Computed values

Crystal  Space group  Theory  Remark  Result
NiSi  No. 65  SevenNet-l3i5 (machine-learned potential)  doubtful: it relaxed to a cell whose proportions differ from the given one's by over 8%  unit cell volume 45.24 Å³; number of atoms in the cell 4; volume per atom 11.31 Å³
SrNbO₂N  No. 99  DFT (r2SCAN)  -  unit cell volume 70.20 Å³; number of atoms in the cell 5
chalcopyrite-type CuPN₂  -  DFT (r2SCAN)  -  unit cell volume (16 atoms) 152.6 Å³
Ga₄N₃P  No. 215  DFT (PBEsol)  -  unit cell volume (8 atoms) 106.7 Å³
Au₃Ge₂Sb₂  No. 12  DFT (r2SCAN)  -  unit cell volume (14 atoms) 318.8 Å³
Cu₂PbTe₃  No. 44  SOGGA  -  unit cell volume 342.3 Å³; number of atoms in the cell 12
Zn₃STe₂  No. 9  DFT (r2SCAN)  -  unit cell volume 605.8 Å³; number of atoms in the cell 24; volume per atom 25.24 Å³
La₄OTe₄  No. 215  r²SCAN+rVV10  -  unit cell volume 274.3 Å³; number of atoms in the cell 9
LiCdAlTe₃  No. 21  r²SCAN+rVV10  -  unit cell volume (24 atoms) 745.4 Å³
InGaZnO4  R3m  CHGNet 0.3.0 (machine-learned potential)  -  unit cell volume (hexagonal axes, 21 atoms) 255.6 Å³
WRu₂Cu  No. 63  MACE-MPA-0 (machine-learned potential)  -  unit cell volume 221.0 Å³; number of atoms in the cell 16
CdAl₂S₄  No. 82  DFT-LDA  -  unit cell volume 299.6 Å³; number of atoms in the cell 14
MoP2  Cmc21  DFT-LDA  -  unit cell volume 171.0 Å³; number of atoms in the cell 12
cubic SnTe  -  DFT (PBE)  -  unit cell volume 261.3 Å³; number of atoms in the cell 8
CaMg2Ga2P4  R-3m  DFT (r2SCAN)  -  unit cell volume (hexagonal axes, Z = 3) 578.9 Å³
K2Hg3Sn2S8  Aea2  r²SCAN+D3  -  unit cell volume (60 atoms) 1630 Å³
LiFe2InGa2O8  P2/m  r²SCAN+U  -  unit cell volume (14 atoms) 159.7 Å³; volume per atom 11.41 Å³
Sr2AlSbO6  Fm-3m  DFT (PBE)  -  unit cell volume (Z = 4) 485.4 Å³; volume per atom 12.14 Å³
InGeSe₃  No. 162  r²SCAN+rVV10  -  unit cell volume (10 atoms) 256.1 Å³; volume per atom 25.61 Å³
Ru₃Rh₂Pt  No. 156  DFT (r2SCAN)  -  unit cell volume 83.34 Å³; number of formula units Z 1; volume per atom 13.89 Å³
Rb2AcYSe4  P2/m  DFT (PBEsol)  -  unit cell volume (8 atoms) 259.9 Å³
alpha-NaAlO2  R-3m  DFT (r2SCAN)  -  unit cell volume (hexagonal axes) 112.7 Å³; number of formula units Z 3
Mg₂AgIn₃  No. 25  DFT (r2SCAN)  -  unit cell volume 136.7 Å³; number of atoms in the cell 6; volume per atom 22.79 Å³
Mn2Hg2SeTe3  P3m1  DFT (r2SCAN)  -  unit cell volume 259.4 Å³; number of formula units Z 1; volume per atom 32.42 Å³
BaNCSCl  P21/m  PET-OMat-S (machine-learned potential)  -  unit cell volume 244.2 Å³; number of atoms in the cell 10
hcp Nb  P63/mmc  CHGNet 0.3.0 (machine-learned potential)  doubtful: it relaxed to a cell whose proportions differ from the given one's by over 8%  unit cell volume 37.87 Å³; number of atoms in the cell 2
BeCdGe2P4  I-4  DFT (r2SCAN)  -  unit cell volume 318.1 Å³; number of atoms in the cell 16
Cd₃Zn₂SeTe₄  No. 119  hybrid DFT (HSE06)  -  unit cell volume 627.7 Å³; number of atoms in the cell 20
RbSrH2F  P4/mmm  PET-MAD-S 1.6 (machine-learned potential)  -  unit cell volume 108.5 Å³; number of atoms in the cell 5
Ni2HfSb  P63/mmc  DFT (r2SCAN)  -  unit cell volume 124.2 Å³; number of formula units Z 2
Ni2AgSn4  C2/m  r²SCAN+rVV10  -  unit cell volume 273.4 Å³; number of atoms in the cell 14; volume per atom 19.53 Å³
Zr₂Pd₃Ag  No. 99  DFT (r2SCAN)  -  unit cell volume 105.4 Å³; number of atoms in the cell 6; volume per atom 17.57 Å³